Computed values

Calculations on ScGe (111)/GdScO3 (100), fit 2 with r2SCAN+rVV10 (remark: this method failed a lab check: work of separation) yield a work of separation of 1.38 J/m².
Calculations on VTc (100)/AgTaF6 (001) with r2SCAN+rVV10 (remark: this method failed a lab check: work of separation) yield a work of separation of 1.80 J/m².